Simulation summary

W(110) on CaF2(110) (fluorite structure)
functional: r2SCAN+rVV10
remark: this method failed a lab check: a work of adhesion's change between two substrates
interfacial work of separation: 0.730 J/m²
adhesion work (no more than twice the surface energy of the metal): 0.726 J/m²
equilibrium contact angle: 145 °

cubic ErMg(100) on a trigonal HfS2(0001) substrate
functional: r2SCAN+rVV10
remark: this method failed a lab check: work of separation
interfacial work of separation: 2.29 J/m²

Ce(111) in contact with MoB(112)
functional: r2SCAN+rVV10
interfacial work of separation: 3.50 J/m²
adhesion work (no more than twice the surface energy of the metal): 2.87 J/m²
equilibrium contact angle: 0 °
interfacial distance: 2.19 Å

cubic Ge(111) on a cubic K2O(111) substrate
functional: r2SCAN+rVV10
interfacial work of separation: 0.464 J/m²
shortest nearest-neighbor distance across the interface: 3.34 Å
dipole potential step across the interface: 2.92 eV

InSe(0001) (P63/mmc) on a trigonal SnS2(0001) substrate
functional: r2SCAN+rVV10
interfacial work of separation: 0.20 J/m²
shortest nearest-neighbor distance across the interface: 3.49 Å
dipole potential step across the interface: 0.00 eV

Cmcm NiB(110) on P21/c Ca3WO6(10-1)
functional: r2SCAN+rVV10
remark: this method failed a lab check: work of separation
interfacial work of separation: 1.57 J/m²

orthorhombic Zr3AlN(021) on a cubic TiN(100) substrate
functional: r2SCAN+rVV10
interfacial work of separation: 2.71 J/m²
shortest nearest-neighbor distance across the interface: 2.05 Å
ΔΦ (Zr3AlN relative to TiN): 1.24 eV

monoclinic ZrTe3(10-1) on a monoclinic Pt6Si5(001) substrate
functional: r2SCAN+rVV10
interfacial work of separation: 1.46 J/m²
shortest nearest-neighbor distance across the interface: 2.72 Å
ΔΦ (ZrTe3 relative to Pt6Si5): -0.56 eV

cubic Au(111) on an orthorhombic GdAlO3(110) substrate
functional: r2SCAN+rVV10
remark: this method failed a lab check: work of separation
interfacial work of separation: 0.681 J/m²

F-43m GaP(111)B on P63mc PbI2(0001) [4H polytype]
functional: r2SCAN+rVV10
interfacial work of separation: 0.225 J/m²
shortest nearest-neighbor distance across the interface: 2.89 Å
dipole potential step across the interface: 0.817 eV

Fd-3m YRh2(111) on P63/mmc WS2(0001)
functional: r2SCAN+rVV10
remark: this method failed a lab check: work of separation
interfacial work of separation: 1.82 J/m²

Fm-3m PbTe(111) on F-43m CdTe(111)B, fit 3
functional: r2SCAN+rVV10
interfacial work of separation: 0.76 J/m²
distance between the closest film and substrate atoms: 2.77 Å
potential energy step across the interfacial dipole layer: -0.79 eV

monoclinic MgWO4(110) on a monoclinic HfSe3(10-1) substrate
functional: r2SCAN+rVV10
interfacial work of separation: 0.500 J/m²
shortest nearest-neighbor distance across the interface: 2.26 Å
dipole potential step across the interface: -0.141 eV

Pm-3m SrMg(110) on Cc Cu2GeS3(010)
functional: r2SCAN+rVV10
remark: this method failed a lab check: work of separation
interfacial work of separation: 1.81 J/m²

cubic TmMg(111) on an orthorhombic CaAg(010) substrate
functional: r2SCAN+rVV10
interfacial work of separation: 1.64 J/m²
shortest nearest-neighbor distance across the interface: 2.78 Å
ΔΦ (TmMg relative to CaAg): 0.145 eV

cubic MgSe(100) on a cubic SrTe(100) substrate
functional: r2SCAN+rVV10
interfacial work of separation: 0.36 J/m²
shortest nearest-neighbor distance across the interface: 2.99 Å
dipole potential step across the interface: 0.29 eV

TiN(001) in contact with Mo2C(111)
functional: r2SCAN+rVV10
interfacial work of separation: 2.86 J/m²
adhesion work (no more than twice the surface energy of the metal): 2.86 J/m²
equilibrium contact angle: 53 °
interfacial distance: 1.72 Å

hexagonal MoTe2(0001) on an orthorhombic FeP2(010) substrate
functional: r2SCAN+rVV10
interfacial work of separation: 0.350 J/m²
shortest nearest-neighbor distance across the interface: 3.28 Å
dipole potential step across the interface: -0.528 eV

orthorhombic Ca2Sn(001) on a rhombohedral MgTiO3(01-12) substrate
functional: r2SCAN+rVV10
interfacial work of separation: 1.11 J/m²
shortest nearest-neighbor distance across the interface: 2.21 Å
dipole potential step across the interface: -0.03 eV